Calculated properties

compound, space group, theory, result
Zr2RuO6, I4/mmm, r²SCAN, conventional cell volume (18 atoms) 180.4 Å³
Sc5Ag4Au intermetallic, P4/mmm, r²SCAN, unit cell volume (10 atoms) 198.1 Å³